Calculated properties

Task: estimate the hybrid DFT (HSE06) result for AsMg2N3 [#36].
Answer: net magnetic moment 0.00 μB/atom

Task: estimate the DFT (r2SCAN) result for Ag3CaCs4F12 [#229].
Answer: volume 17.7 Å³/atom